Calculated properties

| Compound | Symmetry | Case | Method | Result |
|---|---|---|---|---|
| infinite-layer CaCuO2 | - | uniaxial ε_[100] = +2%, ε⊥ = 0 | HSE06 | lowest optical phonon frequency at Γ (imaginary shown as negative) 152.6 1/cm |
| K2LiPO4 | C2/m | - | r2SCAN | stiffness coefficient c46 -8.3 GPa |